Calculated properties

cubic hafnium tantalum fluoride HfTaF₆ in Fm3̄m; DFT (LDA) (remark: doubtful: a missing or small moment may come from starting with too little spin, or none); frequency of the lowest Γ-point optical mode (negative values denote imaginary frequencies) 90.49 1/cm
monoclinic barium strontium copper oxide Ba₂SrCu₃O₆ in C2/m, under biaxial strain of +2.4% in the (100) plane, other dimensions fixed; DFT-PBEsol (remark: doubtful: the average over energy may be far from the value at the Fermi level itself, and can even change the other way); near-Fermi-level density of states (DOS, window half-width ≈ 0.4 eV) 0.352 states/eV per atom
triclinic C₁₂H₉Cl₂N₃O₄ in P1̄; r2SCAN+rVV10; formation energy -0.34 eV/atom
tetragonal barium tantalum oxide Ba₃Ta₂O₇ in I4/mmm, neutral V_O (site 3 of 3), supercell of 24 atoms; DFT-PBEsol; near-Fermi-level density of states (DOS, window half-width ≈ 0.4 eV) 0.345 states/eV per atom
hexagonal Sc₄AuGeC₂ in P6̄m2; DFT-r2SCAN; interband contribution to ε2 at 3 eV 9.9; interband contribution to ε2 at 5 eV 6.2
monoclinic vanadium tungsten oxide V₂W₄O₁₇ in C2/m; r2SCANh; net magnetic moment μ 0.00 μB/atom
orthorhombic copper beryllium oxide Cu₃Be₂O₅ in Pmmm; r2SCAN+U (remark: not an altermagnet); degree of spin polarisation of a current flowing in the best direction 0.00 %; largest altermagnetic band splitting 0.00 eV; average AM spin splitting 0.000 eV
cubic TiTaWRh intermetallic in F4̄3m; DFT-r2SCAN; ε1 at 633 nm 19; imaginary part of the dielectric constant at a wavelength of 633 nm 39
triclinic C₂₄H₂₀Cl₂O₂ in P1̄; r2SCAN+rVV10; electron occupation of the 2p subshell per carbon atom 2.8; VBM-referenced center of mass of the occupied C 2p partial DOS -4.78 eV; electron occupation of the 1s subshell per hydrogen atom 0.7; VBM-referenced center of mass of the occupied H 1s partial DOS -5.20 eV; electron occupation of the 2p subshell per oxygen atom 4.6; VBM-referenced center of mass of the occupied O 2p partial DOS -3.48 eV
orthorhombic Cs₃Pb₂Cl₄F₃ in Imm2; r2SCAN+rVV10; E_hull 71 meV per atom; cohesive energy 3.64 eV/atom; D_calc 4.50 g/cc; formation enthalpy with spin-orbit coupling -2.218 eV/atom
monoclinic Ba₂Sn₂Sb₂P in C2/m; r2SCAN+rVV10; interband contribution to ε2 at 3 eV 17; interband contribution to ε2 at 5 eV 7.1
orthorhombic Li₃GaSiO₅ in Pna2₁, calculated at 300 K; DFT-r2SCAN; third-order force as a percentage of the second-order force for classical thermal displacements 16; percent of heat-carrying phonon scattering due to four-phonon processes 4; percentage contribution of tunneling to thermal conductivity 4
cubic cesium potassium gold chloride CsK₃AuCl₃ in Pm3̄m; DFT-r2SCAN; frequency of the lowest Γ-point optical mode (negative values denote imaginary frequencies) 23.68 1/cm; average electronic part of the relative permittivity 2.578; static refractive index n(0) averaged over directions 1.606; extraordinary minus ordinary refractive index 0.000
rhombohedral MgSb₂Te₄ in R3̄m; r2SCAN and r2SCAN+rVV10; ε(0) 72.2
AgIn3P2Se2 in P-4m2, Sr on Ag's site, in the growth that favours it most; r2SCAN+rVV10 with HSE06 band edges; defect formation energy ΔHD,q (q = +1, EF = EV) 0.59 eV; defect formation energy ΔHD,q (q = 0, EF = EV) 1.52 eV
tetragonal titanium vanadium zinc nitride Ti₂VZnN in P4/mmm; DFT-r2SCAN; PDOS(EF) of titanium 3d orbitals per eV per atom of Ti 0.53; PDOS(EF) of vanadium 3d orbitals per eV per atom of V 0.19; PDOS(EF) of zinc 3d orbitals per eV per atom of Zn 0.010; PDOS(EF) of nitrogen 2p orbitals per eV per atom of N 0.018
trigonal lead magnesium cadmium fluoride PbMgCdF₆ in P3̄1c; DFT-r2SCAN; mean atomic volume 15.3 A^3/atom
cubic strontium nickel iron oxide Sr₂NiFeO₆ in Fm3̄m; r2SCAN+U; interband contribution to ε2 at 0.5 eV 12; interband contribution to ε2 at 0.75 eV 7.9; interband contribution to ε2 at 1 eV 7.6; interband contribution to ε2 at 1.25 eV 8.5; interband contribution to ε2 at 1.5 eV 6.1; interband contribution to ε2 at 2 eV 4.0
orthorhombic LiMgTi₄V₂N₈ in C222; DFT-PBEsol; bulk modulus B0 269 GPa
amorphous hafnium yttrium aluminum oxynitride (Y/(Hf+Y+Al) = 0.22, Al/(Hf+Y+Al) = 0.18, N/(N+O) = 0.2); r2SCAN+rVV10 (remark: a learned potential made the glass; this method failed its lab check; its conductivities tend to be low); thermal conductivity (Allen-Feldman, 600 K) 0.936 W/(m K)
hexagonal LiBC in P6₃/mmc; DFT-r2SCAN; effective mass of holes in the a–b plane 0.43 mₑ; mh* (∥ c) 16 mₑ
tetragonal silver mercury tin sulfide Ag₂HgSnS₄ in I4̄2m; r2SCAN+D3(BJ); formation energy -0.35 eV/atom
SrCaSn in Pnma, Mn on Ca's site, in the growth that favours it most; r2SCAN with HSE06 band edges; defect formation energy ΔHD,q (q = -1, EF = EV) 1.43 eV
Co2Ni5Pt in Immm; DFT-r2SCAN; calculated electronic band gap 0.00 eV